DFT results

MgMn5As4 (space group P-4m2) / DFT (r2SCAN) (remark: the magnetic order is undecided) / largest atomic moment: 4.25 μB / magnetisation: 0.27 T / lead of parallel spins over the best other order: -411 meV per magnetic atom
Li2AuAl3 (space group P3m1), wavelength: 300, thickness: 10 / PBEsol, for the best-conducting or the mean polarisation / energy of the lowest plasmon for the best-conducting or the mean polarisation: 13.81 eV
AgAlTe2 (space group P-4m2), temperature: 300, carriers: holes, doping: 19 / DFT (r2SCAN) / electronic permittivity, as AMSET was given it: 7.6
AlO(OH) (space group Pmn21) / PBE0 / calculated least direct gap: 8.55 eV / density: 3.55 g/cm³ [experiment: density 3.533 g/cm³ (δ)]